At the hybrid DFT (HSE06) level, KH2PO4 (Fdd2) shows a magnetization M of 0.00 Bohr magnetons per atom.